Computed values

potassium silver zirconium selenide KAg3ZrSe4 (No. 215), +1.6% uniaxial strain along [110], other dimensions held by PBEsol → lowest optical phonon at the zone centre (negative if imaginary) 42.41 cm⁻¹
yttrium nickel germanide Y2NiGe4 (No. 38) by r2SCAN → elastic constant (C11) 175 GPa, elastic constant (C12) 42.3 GPa, elastic constant (C13) 68.2 GPa, elastic constant (C22) 163 GPa, elastic constant (C23) 61.6 GPa, elastic constant (C33) 133 GPa
lanthanum rhodium carbide La8Rh2C (No. 12) by r2SCAN → log moment slope with log volume 2.86, hydrostatic bulk modulus 16.8 GPa
Sr3ZnPtO6 (R-3c) by r2SCAN → shear modulus 60.0 GPa, Young's modulus 154 GPa, Poisson ratio 0.29, density 6.87 g/cm³, hydrostatic bulk modulus 121 GPa, universal anisotropy index 0.18